Computed values

We ran r2SCAN on Y2SeF4 (space group R-3m, #166) and found that its gap slope with pressure is 23.4 meV/GPa, its calculated gap slope with log volume is -2.70 eV, its calculated least direct gap slope with log volume is -2.68 eV and its hydrostatic bulk modulus is 115 GPa.
We ran r2SCAN+U on MgFeF6 (space group P-1) and found that its gap slope with pressure is 16.5 meV/GPa, its calculated gap slope with log volume is -0.41 eV, its calculated least direct gap slope with log volume is -0.38 eV, its log moment slope with log volume is 0.03 and its hydrostatic bulk modulus is 24.6 GPa.